DFT results

VMn2Ge [P4/mmm], at the lattice parameters of VMn2Si by PBEsol+DMFT => electronic specific heat coefficient Cel/T 15.504 mJ/(mol K²)
SnMoO2 [P2/c] by r2SCAN+U+rVV10 => S_vib(50 K) 12.0 J/(mol K), S_vib(100 K) 33.2 J/(mol K), S_vib(200 K) 70.8 J/(mol K), S_vib(298 K) 101.2 J/(mol K), S_vib(600 K) 163.6 J/(mol K), S_vib(1000 K) 213.2 J/(mol K)
Hf2Cu2Be15 [R-3m] by r²SCAN => convex hull distance ΔE_hull 3 meV per atom, cohesive energy 4.32 eV/atom, electronic DOS g(EF) 0.21 per eV per atom, bare Sommerfeld coefficient 9.1 mJ/(mol K²), volumetric mass density 5.62 g/cm3, energy of formation including the spin-orbit interaction -0.240 eV/atom
BaLaNi2Bi2 [P-3m1] by PBEsol+DMFT (remark: doubtful: differences from other cells or methods may come from unequal k-meshes, smearings or other settings) => electronic specific heat coefficient Cel/T 11.892 mJ/(mol K²)
NbZn2Co [P4/mmm] by PBEsol+DMFT => electronic specific heat coefficient Cel/T 10.188 mJ/(mol K²)
TiNi5Pt6 [Cmmm] by r²SCAN => convex hull distance ΔE_hull 9 meV per atom, cohesive energy 5.54 eV/atom, electronic DOS g(EF) 0.80 per eV per atom, bare Sommerfeld coefficient 22.6 mJ/(mol K²), volumetric mass density 15.61 g/cm3, energy of formation including the spin-orbit interaction -0.361 eV/atom
ScGe3 [Cmcm] by r²SCAN => S_vib(50 K) 11.2 J/(mol K), S_vib(100 K) 43.2 J/(mol K), S_vib(200 K) 97.6 J/(mol K), S_vib(298 K) 134.0 J/(mol K), S_vib(600 K) 202.0 J/(mol K), S_vib(1000 K) 252.4 J/(mol K)
Fe2Pd8Sn [C2/m] by r²SCAN => convex hull distance ΔE_hull 24 meV per atom, cohesive energy 4.39 eV/atom, electronic DOS g(EF) 0.51 per eV per atom, bare Sommerfeld coefficient 13.1 mJ/(mol K²), volumetric mass density 10.89 g/cm3, energy of formation including the spin-orbit interaction -0.256 eV/atom